{"formula": "Nb3Ga2", "sg": "P4/mbm, no. 127", "xc": "r²SCAN", "unit cell volume [Å³]": 167.5, "number of formula units Z": 2}
{"formula": "Y2Al5GaN8", "sg": "P4/mmm, no. 123", "xc": "PET-OMat-S (machine-learned potential)", "unit cell volume [Å³]": 169.5, "number of formula units Z": 1}
{"formula": "NbInSn", "sg": "Fdd2", "xc": "r²SCAN", "unit cell volume (Z = 8) [Å³]": 498.7, "volume per atom [Å³]": 20.78}
{"formula": "YbPd2Pb", "sg": "Fm-3m", "xc": "r²SCAN", "unit cell volume (Z = 4) [Å³]": 317.1}
{"formula": "La2Y2In3", "sg": "Cmmm, no. 65", "xc": "r²SCAN", "unit cell volume [Å³]": 417.8, "number of atoms in the cell": 14}
{"formula": "HfGe3Si2N8", "sg": "Pm, no. 6", "xc": "MACE-MPA-0 (machine-learned potential)", "unit cell volume (14 atoms) [Å³]": 176.3, "volume per atom [Å³]": 12.59}
{"formula": "NbSbO5", "sg": "P4/n, no. 85", "xc": "PET-OMat-S (machine-learned potential)", "unit cell volume (14 atoms) [Å³]": 201.2}
{"formula": "layered alpha-lithium aluminate", "xc": "rSCAN", "unit cell volume (hexagonal axes) [Å³]": 95.17, "number of atoms in the cell": 12}
{"formula": "CaPtF6", "sg": "R-3", "xc": "r²SCAN", "unit cell volume (hexagonal axes) [Å³]": 351.1, "number of atoms in the cell": 24}
{"formula": "SrZn2As2", "sg": "P-3m1, no. 164", "xc": "GGA-PBEsol", "unit cell volume (Z = 1) [Å³]": 109.3}
{"formula": "GeSi8C", "sg": "Imm2, no. 44", "xc": "GFN1-xTB (tight binding)", "unit cell volume [Å³]": 391.5, "number of atoms in the cell": 20}
{"formula": "Ba3CaMn4O12", "sg": "P-3m1", "xc": "PET-OMat-S (machine-learned potential)", "remark": "not the ground state", "unit cell volume [Å³]": 259.8, "number of formula units Z": 1}
{"formula": "CuHg2BSe4", "sg": "I-4, no. 82", "xc": "HSE", "unit cell volume (16 atoms) [Å³]": 359.9, "volume per atom [Å³]": 22.50}
{"formula": "rock-salt calcium telluride", "sg": "Fm-3m, no. 225", "xc": "LDA", "unit cell volume (Z = 4) [Å³]": 241.4}
{"formula": "TaNbPd4", "sg": "Cmmm, no. 65", "xc": "HSEsol", "unit cell volume [Å³]": 184.4, "number of formula units Z": 2}
{"formula": "La2MgO2Se2", "sg": "P-4m2", "xc": "r²SCAN", "unit cell volume [Å³]": 153.0, "number of formula units Z": 1}
{"formula": "WC-type VN", "sg": "P-6m2", "xc": "GFN1-xTB (tight binding)", "unit cell volume (Z = 1) [Å³]": 15.58}
{"formula": "Hf3ZrN4", "sg": "Cm, no. 8", "xc": "GGA-PBE", "unit cell volume [Å³]": 189.9, "number of formula units Z": 2}
{"formula": "Nb2TiC3", "sg": "Immm, no. 71", "xc": "r²SCAN", "unit cell volume [Å³]": 130.8, "number of formula units Z": 2}
{"formula": "AgInS2", "sg": "P212121", "xc": "r²SCAN", "unit cell volume (16 atoms) [Å³]": 396.8, "volume per atom [Å³]": 24.80}
{"formula": "PtPdSi", "sg": "P4/nmm, no. 129", "xc": "GGA-PBEsol", "unit cell volume [Å³]": 86.04, "number of formula units Z": 2}
{"formula": "Y3Pd2Mg7", "sg": "R-3m, no. 166", "xc": "r²SCAN", "unit cell volume (hexagonal axes, 36 atoms) [Å³]": 827.9, "volume per atom [Å³]": 23.00}
{"formula": "Cu2CdSnBi2", "sg": "P-4m2, no. 115", "xc": "MS-PBEl", "unit cell volume (Z = 1) [Å³]": 139.2}
{"formula": "Sr2ScBiO6", "sg": "R-3, no. 148", "xc": "SevenNet-l3i5+D3(BJ) (machine-learned potential)", "unit cell volume (hexagonal axes, Z = 3) [Å³]": 422.1}